DFT results

Within r2SCAN meta-GGA, Sc3GaS6 in Cmc21 is found to have a bulk over shear modulus of 2.11, a longitudinal sound speed of 6.14 km/s, a transverse sound speed of 3.31 km/s, a mean sound speed of 3.70 km/s, a Debye temperature of 406 K and a minimum lattice thermal conductivity of 0.97 W/(m K). Within r2SCAN meta-GGA, Sr2Ir2Ga3 in C2/m (remark: metallic, and in good metals electrons carry most of the heat) is found to have a bulk over shear modulus of 2.17, a longitudinal sound speed of 3.95 km/s, a transverse sound speed of 2.11 km/s, a mean sound speed of 2.36 km/s, a Debye temperature of 253 K and a minimum lattice thermal conductivity of 0.59 W/(m K). Ag2CdGeTeSe3 in Cm was studied in r²SCAN+rVV10, where its bulk over shear modulus equals 3.60, its longitudinal sound speed equals 3.32 km/s, its transverse sound speed equals 1.49 km/s, its mean sound speed equals 1.69 km/s, its Debye temperature equals 167 K and its minimum lattice thermal conductivity equals 0.39 W/(m K). Within r²SCAN+rVV10, C8H24Br3N4O4Pd in C2 (remark: metallic, and in good metals electrons carry most of the heat) is found to have a bulk over shear modulus of 2.16, a longitudinal sound speed of 3.78 km/s, a transverse sound speed of 2.02 km/s, a mean sound speed of 2.26 km/s, a Debye temperature of 319 K and a minimum lattice thermal conductivity of 0.98 W/(m K). Within r²SCAN+rVV10, C19H16N2OS in P1 is found to have a bulk over shear modulus of 2.78, a longitudinal sound speed of 3.52 km/s, a transverse sound speed of 1.73 km/s, a mean sound speed of 1.94 km/s, a Debye temperature of 273 K and a minimum lattice thermal conductivity of 0.86 W/(m K). Sr3InP3 in Pnma was studied in r²SCAN+rVV10, where its bulk over shear modulus equals 1.61, its longitudinal sound speed equals 4.53 km/s, its transverse sound speed equals 2.64 km/s, its mean sound speed equals 2.92 km/s, its Debye temperature equals 289 K and its minimum lattice thermal conductivity equals 0.60 W/(m K). Within r2SCAN meta-GGA, FePt9Al2 in P4/mmm (remark: metallic, and in good metals electrons carry most of the heat) is found to have a bulk over shear modulus of 2.58, a longitudinal sound speed of 4.64 km/s, a transverse sound speed of 2.34 km/s, a mean sound speed of 2.63 km/s, a Debye temperature of 319 K and a minimum lattice thermal conductivity of 0.86 W/(m K). Within r²SCAN+U+rVV10, NaBiMnCl6 in P-31c is found to have a bulk over shear modulus of 2.32, a longitudinal sound speed of 3.38 km/s, a transverse sound speed of 1.77 km/s, a mean sound speed of 1.98 km/s, a Debye temperature of 199 K and a minimum lattice thermal conductivity of 0.44 W/(m K).